r2SCAN+rVV10 gives a Cs(NH$_3$)OH(010) slab (P2$_1$/c) (outermost layer H, subsurface NH, from the bulk band edges) a surface ionization energy of 4.83 eV.